DFT results

DFT (r2SCAN) gives Zr2IrPd (#38) a partial DOS of Zr 4d states at EF per eV and Zr atom of 1.06, a partial DOS of Ir 5d states at EF per eV and Ir atom of 0.37 and a partial DOS of Pd 4d states at EF per eV and Pd atom of 0.14.